Crystal, Space group, Theory, Remark, Result
1T-HfSe2, -, LDA, -, unit cell volume (Z = 1) 69.44 Å³; volume per atom 23.15 Å³
TiMo, Imma, r2SCAN, -, volume of the unit cell 127.8 Å³; number of atoms in the cell 8
Hf4CoGa, P4/mcc, r2SCAN, -, unit cell volume (Z = 2) 225.6 Å³; volume per atom 18.80 Å³
monoclinic NiP2, C2/c, PBEsol, -, unit cell volume 170.5 Å³; number of formula units Z 4
ThCr2Si2-type PrCo2Si2, -, CHGNet 0.3.0 (machine-learned potential), -, cell volume 157.4 Å³; number of formula units Z 2; volume per atom 15.74 Å³
Mg2Sc2Ni, I4/mmm, MACE-MPA-0 (machine-learned potential), -, volume of the unit cell (Z = 2) 204.4 Å³
KFeF3, P4/mmm, optB88-vdW, -, unit cell volume (5 atoms) 69.48 Å³; volume per atom 13.90 Å³
AuZnGa, F-43m, MACE-MPA-0 (machine-learned potential), -, cell volume V (12 atoms) 231.3 Å³
Ta2TiVFe2, C2/m, HISS, -, cell volume V 168.2 Å³; number of atoms in the cell 12
Y5Mg4Pd2, Pbam, r2SCAN, -, unit cell volume 555.3 Å³; number of formula units Z 2
CdZnS2, Pna2_1, HSE06, -, conventional cell volume 360.9 Å³; number of formula units Z 4; volume per atom 22.56 Å³
Cu2NiPbO4, P2/m, PET-OMat-S (machine-learned potential), not the ground state, unit cell volume 108.7 Å³; number of formula units Z 1